First-principles data

* tetragonal NbRu(101) deposited on cubic Gd2O3(110): r2SCAN+rVV10 shortest interatomic distance across the interface 1.96 Å, interface dipole potential 2.85 eV
* zircon-type CrYO4: vdW-DF3-opt2 heat of formation -2.83 eV per atom
* V5MgO12 [C2], ε_[100] = +2%, uniaxial: HSE06 largest on-site spin moment 2.187 Bohr magnetons, strain energy per atom 1.325 meV/atom, tension-positive uniaxial stress 1.535 GPa
* YScGeO5 [C2/c]: r2SCAN ΔE_hull 69 meV/atom, cohesive energy per atom 6.38 eV per atom, D_calc 4.70 g/cm3
* CuCa6Sb2 [P-62m]: r2SCAN+rVV10 B0 38 GPa
* CdBeTe2 [Pmn21], electrons: HSE06 + SOC thermopower at 900 K for a doping level of 1e+18 cm⁻³ -585 μV K⁻¹, thermopower at 900 K for a doping level of 1e+19 cm⁻³ -389 μV K⁻¹, thermopower at 900 K for a doping level of 1e+20 cm⁻³ -215 μV K⁻¹, thermopower at 900 K for a doping level of 1e+21 cm⁻³ -112 μV K⁻¹
* RhScBaO6 [P-31c]: BEEF-vdW (remark: doubtful: the average over energy may be far from the value at the Fermi level itself, and can even change the other way) degree of spin polarisation around EF 23.88 %
* CsSb2S4 [P-1], at 300 K: r2SCAN+rVV10 κL ∥ a (within one 100 nm grain) 0.59 W/m-K, intragrain lattice thermal conductivity along b for a grain size of 100 nm 1.1 W/m-K, κL ∥ c (within one 100 nm grain) 0.68 W/m-K
* Cd3BeS2Se2 [R3m], ε_biax = +0.5% in the (10-10) plane: r2SCAN softest optical mode frequency at q = 0 (negative if unstable) 29.00 cm-1
* Mg2ZnMnO4 [I-42m]: HSE06 calculated bandgap energy 2.67 eV
* Rh3Ca4 [C2/c]: r2SCAN mean Bader basin volume V_Bader of Ca 16.2 Å³, mean Bader basin volume V_Bader of Rh 35.5 Å³
* Bi4AgF13 [I-4], Bi-on-Ag antisite defect (Bi_Ag), at the defect's most favorable μ limit: r2SCAN with HSE06 band edges (remark: further charges may be stable) E_form (EF at midgap) 1.99 eV